r²SCAN+rVV10 gives BaTiS3 (space group Pna21) a cell volume of 452.4 Å³ and a number of formula units Z of 4.
PBEsol predicts that LaYAu8Ag4 (space group P4/mmm, No. 123) has a cell volume (Z = 1) of 267.2 Å³.